Calculated properties

C₁₃H₁₂CuN₂O₈ in #2; r2SCAN+rVV10; field gradient Vzz (Cu): -11.8 ×10²¹ V/m²; field gradient's asymmetry (Cu): 0.74; quadrupole coupling size (Cu): 62.8 MHz; highest NQR line (Cu): 34.1 MHz
Co₂Nb₃Si₄Ta in #8; GAM; density of states within about 0.2 eV of the Fermi level: 0.631 states/eV per atom
BaCo2Sn2 in C2/c; DFT-r2SCAN; electrons per atom (filled shells, Ba 5p): 6.0; band centre from the Fermi level (filled shells, Ba 5p): -13.64 eV; electrons per atom (filled shells, Co 3d): 7.8; band centre from the Fermi level (filled shells, Co 3d): -2.20 eV; electrons per atom (filled shells, Sn 5s): 1.6; band centre from the Fermi level (filled shells, Sn 5s): -7.51 eV
Y4Ta2In3C3 in C2/c; DFT-r2SCAN; resistivity times mean free path along worst axis: 97.7 ×10⁻¹⁶ Ω m²
zinc(II) oxide, complex formed by F on the O site and Li on the Zn site (F_{O}–Li_{Zn}); PBE0 (remark: Li_Zn probably holds its hole too weakly here); binding energy (positive if they attract) (F_O(+1) + Li_Zn(-1) → F_O–Li_Zn(0)): 0.90 eV
Cs₂NaSb₂Tl in #72, Sb-121 Mossbauer data; r2SCAN+rVV10; isomer shift against InSb (Sb): 0.08 mm/s; quadrupole coupling (Sb): 12.50 mm/s; field gradient Vzz (Sb): -28.5 ×10²¹ V/m²; field gradient's asymmetry (Sb): 0.06
MnFe3Ni2 in C2/m, (001) surface, 15.6 Å film; DFT-r2SCAN (remark: doubtful: it includes the strain energy of another functional's geometry); surface energy: 1.88 J/m²
Ba₂NdO₆Sb in #148; DFT-HSE06 (remark: 4f levels left out); theoretical least direct gap: 5.81 eV; theoretical band gap with spin-orbit coupling: 5.73 eV; theoretical least direct gap with spin-orbit coupling: 5.81 eV